First-principles data

With r²SCAN, we obtain for Er3PrS6 (P2_1/m, no. 11) a mean Bader basin volume V_Bader of Pr of 19.3 Å³, a mean Bader basin volume V_Bader of Er of 14.9 Å³ and a mean Bader basin volume V_Bader of S of 28.2 Å³.